| Formula | Space group | Theory | Result |
|---|---|---|---|
| tetragonal inverse spinel Zn2GeO4 | - | HSE06 | conventional cell volume (28 atoms) 291.8 Å³; volume per atom 10.42 Å³ |
| BeSiP2 | P-4m2 | PBE | unit cell volume 67.20 Å³; number of formula units Z 1; volume per atom 16.80 Å³ |
| NiCoRu2 | P-6m2 | PBEsol | conventional cell volume 47.83 Å³; number of atoms in the cell 4; volume per atom 11.96 Å³ |
| SnTi2MgSrO8 | Cm | HSE06 | conventional cell volume 326.8 Å³; number of atoms in the cell 26; volume per atom 12.57 Å³ |